With r2SCAN, we obtain for Ge on Si's site next to Sn on Si's site in diamond cubic Si (Fd-3m) a pairing energy for Ge_Si⁰ + Sn_Si⁰ ⇌ (Ge_Si-Sn_Si)⁰ (energy cost of separating the pair) of 0.01 eV.

Calculations on monoclinic Ga₃Pt₄Ge (Pm) with r2SCAN yield an elastic shear modulus of 46.7 GPa, a Young's modulus of 125 GPa, a ν of 0.33, a ρ of 13.5 g/cc, a B of 106 GPa and a universal elastic anisotropy index of 2.3.

Calculations on holes in SnGeO3 (R-3) with r2SCAN with spin–orbit coupling yield a peak relaxation-time-normalized power factor at 300 K of 3.0 ×10¹⁰ W/(m K² s), a peak relaxation-time-normalized power factor at 600 K of 8.3 ×10¹⁰ W/(m K² s) and a peak relaxation-time-normalized power factor at 900 K of 17 ×10¹⁰ W/(m K² s).

Calculations on thiospinel CoRh2S4 (Fd-3m) with HSE06 yield a computed band-gap energy of 1.4 eV.

Calculations on orthorhombic Zn₂Rh (Fddd) with r2SCAN yield a computed band-gap energy of 0.0 eV.

With r2SCAN+rVV10, we obtain for monoclinic MoTi₇S₂₄ (Cm) a net spin moment of 0.0 μ_B/atom.

With r2SCAN+rVV10, we obtain for YSb(100) (Fm-3m) deposited on GaSb(100) (F-43m) (remark: this method failed a lab check: work of separation) a work of separation of 1.11 J/m2.

With PBEsol, we obtain for monoclinic Zn₄Au₄Ca₂SrBa (C2/m) a near-Fermi-level density of states (DOS, window half-width ≈ 0.4 eV) of 0.567 states/eV per atom, a maximum zone-centre vibrational frequency of the computational cell of 199.6 cm^-1 and a BaCaAu₂Zn₂–SrCaAu₂Zn₂ mixing energy (P-3m1 endmembers as reference) of 2.655 meV atom⁻¹.

Calculations on rhombohedral SrTlSCl (R3m) with r2SCAN+rVV10 shifted to the HSE06 gap yield a static refractive index n(0) of 2.13, an ion-clamped dielectric constant of 4.53, a refractive index n (λ = 589 nm) of 2.23, a birefringence Δn at long wavelengths of 0.011, a birefringence at a wavelength of 589 nm of 0.019 and a V-number of 15.

With r2SCAN, we obtain for SrLa2Mg9 (R-3m) a computed band-gap energy of 0.0 eV.

Calculations on tetragonal FeW₄Ta₅ (P4/mmm) with r2SCAN with spin–orbit coupling yield an orbital moment μL of Fe for spins parallel to the c axis of 0.087 Bohr magnetons and a m_orb(Fe) for M ∥ a of 0.081 Bohr magnetons.

With r2SCAN, we obtain for orthorhombic CoTi₅ (Cmcm) a CIELAB lightness L* of 79, a CIE a* of 2, a CIELAB b* of 0.00 and a CIELAB chroma C* of 2.

With PBEsol+DMFT, we obtain for Mn3Ge (P63/mmc) (+2.4% uniaxial strain along [1-100], other dimensions held) a maximum dynamically screened moment of a d shell in the paramagnetic state of 1.756 Bohr magnetons and a largest instantaneous d-shell magnetic moment of 2.540 Bohr magnetons.

With r2SCAN+rVV10, we obtain for sulvanite Cu3NbTe4 (P-43m) a ρ of 6.40 g/cc, a formation energy ΔEcp relative to the most competing phases of -77 meV atom⁻¹ and an atomisation energy per atom of 3.98 eV/atom.

Calculations on CaMn2B6 (Immm) with r2SCAN yield a Mn 3d electron count per atom (filled states) of 5.7, a band center ε_3d − EF of occupied Mn states of -2.79 eV, a B 2p electron count per atom (filled states) of 2.7 and a band center ε_2p − EF of occupied B states of -4.82 eV.

Calculations on the point defect Cl_S in PbFCl-type NdSF with r2SCAN with HSE06 band edges (remark: further charges may be stable; Its formation energy is below zero at every Fermi level, so either the crystal takes up this defect in bulk, or a competing phase that would limit it isn't listed; 4f levels left out) yield a charge-state transition level (0/+) referenced to the VBM of 2.13 eV and a charge-state transition level (0/+) under the CBM of 0.02 eV.

With HSE06, we obtain for the C_Ge-V_Ge associate in germanium (remark: at or just beyond a band edge in HSE06) a charge-state transition level (4−/3−) referenced to the VBM of 0.76 eV and a charge-state transition level (4−/3−) under the CBM of -0.01 eV.

Calculations on Ca2P2O7 (C2/m) with r2SCAN yield an electron Fröhlich coupling constant of 2.65, an electron-polaron binding energy Eb of 184 meV, a polaron mass for electrons of 0.92 m0, a Fröhlich coupling constant α for holes of 6.24 and a ⟨ħω_LO⟩ of 67 meV.

With r2SCAN+rVV10, we obtain for hexagonal GaLaSb₂ (P6/mmm) a ⟨q_Bader⟩(La) of 1.51 e, a ⟨q_Bader⟩(Ga) of -0.01 e and a ⟨q_Bader⟩(Sb) of -0.75 e.

With r2SCAN, we obtain for tetragonal GaNi₉Cr₂ (P4/mmm) a nearest-neighbour bond length d(Cr–Ni) of 2.49 Å, a nearest-neighbour bond length d(Ni–Ga) of 2.49 Å and a shortest Ni–Ni distance of 2.49 Å.

Calculations on Cd3BeO4 (Pmn21) with r2SCAN yield a frequency of the strongest IR mode of 607 cm^-1, an integrated IR intensity (strongest peak) of 958 km/mol, a total infrared absorption intensity of 5172 km/mol and a highest infrared-active longitudinal optical mode frequency of 763 cm^-1.

With r2SCAN, we obtain for trigonal AlGa₈Zn₆ (P-31m) an unscreened Drude plasma frequency ħω_p of 8.71 eV, a minimum unscreened plasma energy over polarizations of 7.82 eV, a lowest plasmon energy of 13.14 eV, a −Re(ε)/Im(ε) at a wavelength of 633 nm of 1.3, a solar absorptance of an opaque sample of 14 % and a T_lum (film thickness 10 nm) of 11 %.

With r2SCAN, we obtain for MnHC2O3 (P21/c) an average electron effective mass of 4.00 m0.

With r2SCAN, we obtain for monoclinic WNb₁₂O₃₃ (C2) a nearest-neighbour bond length d(W–O) of 1.77 Å and a nearest-neighbour bond length d(Nb–O) of 1.78 Å.

Calculations on rhombohedral B₂NP (R3m) with r2SCAN yield a lowest optical phonon frequency at Γ (imaginary shown as negative) of 307.5 cm^-1.

With PBEsol, we obtain for hexagonal nickel monoaluminide (P6/mmm) a lowest optical phonon frequency at Γ (imaginary shown as negative) of 127.3 cm^-1.

With r2SCAN+rVV10, we obtain for monoclinic NpI₄ (C2/c) an atomisation energy per atom of 3.23 eV/atom, a ρ of 5.65 g/cc and an energy of formation including the spin-orbit interaction of -1.076 eV/atom.

Calculations on Ca2Rh3Cu (R-3m) with PET-OMat-S (machine-learned potential) yield a volume per atom of 18 Å^3/atom.

As measured, Th3P4 (I-43d) has a density of 8.44 g/cm³ (cubic, 298 K). Calculations on cubic thorium(IV) phosphide (I-43d) with r2SCAN+rVV10 yield a ρ of 8.41 g/cc, a formation energy ΔEcp relative to the most competing phases of -103 meV atom⁻¹ and an atomisation energy per atom of 6.37 eV/atom.

Calculations on tetragonal Ga₅Mn₂Y (I4/mmm) with r2SCAN yield a bulk resistivity times mean free path along the axis where the product is largest of 37.6 ×10⁻¹⁶ Ω m².

Calculations on trigonal IrSrSbO₆ (P-31c) with r2SCAN yield an electron DOS mass mde of 26 m0, an effective DOS Nc (T = 300 K) of 3.4e+21 per cm³, an energy separation to the next conduction band of the same spin of 0.00 eV, a hole effective mass of 2.0 m0, a m*_DOS,h of 4.3 m0 and a valence band effective density of states Nv at 300 K of 2.3e+20 per cm³.

Calculations on tetragonal AgLaCa₂ (P4mm) with r2SCAN yield a B0 of 26 GPa.